Simulation summary

Cr4C3N (Fmm2), (1 1 5) facet, without spin polarization
functional: DFT (r2SCAN)
surface energy: 3.78 J/m2